First-principles data

Calculations on the potassium tin iodide K2SnI6 [No. 14] with r2SCAN yield a shortest distance from Sn to another atom of 2.880 Å.